DFT results

We ran r2SCAN+D3(BJ) on ZrSnSSe3 (Pm) and found that its unit cell volume (6 atoms) is 153.2 Å³.
We ran DFT (LDA) on Ti5ZrO3 (P31m) and found that its unit cell volume (Z = 1) is 110.6 Å³.
We ran r2SCANh on Hg2Cd2TeSe3 (C2) and found that its unit-cell volume (16 atoms) is 486.6 Å³.
When TaYO4 (P-4m2) is calculated with DFT-PBEsol, the cell volume (6 atoms) is 67.19 Å³.
When AuK3Si4 (Pmmn) is calculated with DFT-r2SCAN, the volume of the unit cell (16 atoms) is 467.4 Å³ and the volume per atom is 29.21 Å³.
When MnScGe (P4/nmm) is calculated with DFT-r2SCAN (remark: doubtful), the volume of the conventional unit cell (6 atoms) is 107.1 Å³.
We ran GFN1-xTB (tight binding) on ZB GaAs and found that its volume of the conventional unit cell is 192.6 Å³, its number of atoms in the cell is 8 and its volume per atom is 24.07 Å³.
We ran DFT-r2SCAN on Ag9Cu11 (Cm) and found that its unit cell volume (40 atoms) is 565.6 Å³.
We ran r2SCAN+U on WSc2O6 (P42/mnm) and found that its cell volume V (Z = 2) is 211.1 Å³ and its volume per atom is 11.73 Å³.
When P2IBrCl6 (Cm) is calculated with r2SCAN+D4, the unit cell volume (20 atoms) is 668.2 Å³.
We ran PET-OMat-S (machine-learned potential) on ZnHg3 (Pm-3m) and found that its unit cell volume is 106.9 Å³ and its number of formula units Z is 1.
We ran DFT-r2SCAN on Tl4Ca3 (R-3) and found that its conventional cell volume (hexagonal axes) is 1206 Å³, its number of formula units Z is 6 and its volume per atom is 28.72 Å³.
We ran SevenNet-l3i5 (machine-learned potential) on NaCs3Se4 (Immm) and found that its unit cell volume is 663.0 Å³ and its number of formula units Z is 2.
When MnHgSi (F-43m) is calculated with SevenNet-l3i5 (machine-learned potential) (remark: not the ground state), the volume of the unit cell is 245.7 Å³ and the number of atoms in the cell is 12.
When NbVSi (P4/nmm) is calculated with MACE-MPA-0 (machine-learned potential), the cell volume V is 88.30 Å³, the number of atoms in the cell is 6 and the volume per atom is 14.72 Å³.
We ran r2SCAN+D3(BJ)-ATM on GaTi4C2Se (P-6m2) and found that its unit cell volume (Z = 1) is 107.3 Å³.
We ran r2SCAN+rVV10 on MgSb6 (C2/m) and found that its conventional cell volume (Z = 2) is 507.5 Å³.
When NbFeS4 (P2/m) is calculated with rev-vdW-DF2, the volume of the conventional unit cell (Z = 1) is 104.8 Å³.
We ran PET-MAD-S 1.6 (machine-learned potential) on wurtzite CdS (P63mc) and found that its unit cell volume (Z = 2) is 101.4 Å³ and its volume per atom is 25.35 Å³.
We ran DFT (LDA) on TiMnTe4 (P-3m1) and found that its unit cell volume (Z = 1) is 140.5 Å³.
We ran DFT-r2SCAN on ZrMg2O4 (Fd-3m) and found that its unit-cell volume (56 atoms) is 641.4 Å³.
When RbPN2 (Fd-3m) is calculated with SCAN, the cell volume is 415.4 Å³ and the number of atoms in the cell is 32.
When CuSbS2 (Pnma) is calculated with PET-OMAD-S+D3(BJ) (machine-learned potential), the cell volume is 305.8 Å³ and the number of formula units Z is 4.
We ran revTPSS on orthorhombic CrB and found that its volume of the unit cell (Z = 4) is 65.36 Å³.
When CrNb8 (I4/mmm) is calculated with DFT-PBEsol, the unit cell volume is 302.3 Å³ and the number of atoms in the cell is 18.
When Sn2Ag3Ni3 (Amm2) is calculated with DFT-PBEsol, the conventional cell volume (Z = 2) is 244.5 Å³.
We ran DFT-PBE on cassiterite (SnO2) and found that its unit cell volume is 74.92 Å³, its number of atoms in the cell is 6 and its volume per atom is 12.49 Å³.
We ran DFT-r2SCAN on TiGe7O16 (Fmmm) and found that its unit cell volume (Z = 4) is 907.2 Å³.
We ran DFT-r2SCAN on GaMnFe2 (P4/mmm) and found that its cell volume V (Z = 1) is 50.44 Å³.
When SbInS3 (R3c) is calculated with WC, the unit-cell volume (hexagonal axes, 30 atoms) is 732.2 Å³.
We ran PET-OMat-S (machine-learned potential) on Ni2Cu3In5 (P3m1) and found that its unit cell volume is 183.6 Å³ and its number of atoms in the cell is 10.
We ran DFT (LDA) on W2Hf2SeSTe6 (Pm) and found that its cell volume V is 296.8 Å³, its number of formula units Z is 1 and its volume per atom is 24.73 Å³.